Computed values

La5AuS4 [No. 12] by r2SCAN+rVV10 -> D(E_F) 0.71 per eV per atom
Hf2Hg [No. 139] by r2SCAN -> D(E_F) 0.70 per eV per atom
YRh2Al10 [Cmcm] by r2SCAN -> D(E_F) 0.29 per eV per atom
ZnInSn2 [No. 123] by r2SCAN -> D(E_F) 0.47 per eV per atom
IrPd3Al4 [No. 123] by r2SCAN -> D(E_F) 0.28 per eV per atom
ZrFe4Sn [No. 216] by r2SCAN -> D(E_F) 0.98 per eV per atom
Li6Pt2Cu [R-3m] by r2SCAN -> D(E_F) 0.26 per eV per atom
Y2CrMnSi2C [No. 8] by r2SCAN -> D(E_F) 0.24 per eV per atom
Sr2CuSn6 [No. 38] by r2SCAN -> D(E_F) 0.36 per eV per atom
YZrCo8B2 [No. 65] by r2SCAN -> D(E_F) 0.80 per eV per atom
Ti2NbRu [No. 123] by r2SCAN -> D(E_F) 0.82 per eV per atom
MgCo2Sn4 [No. 166] by r2SCAN -> D(E_F) 0.49 per eV per atom
Co2HfIn [No. 123] by r2SCAN -> D(E_F) 0.45 per eV per atom
Zr2CoAu [No. 38] by r2SCAN -> D(E_F) 0.40 per eV per atom
La3PtAg2 [No. 65] by r2SCAN -> D(E_F) 0.85 per eV per atom
Ti2RuIr [No. 123] by r2SCAN -> D(E_F) 0.67 per eV per atom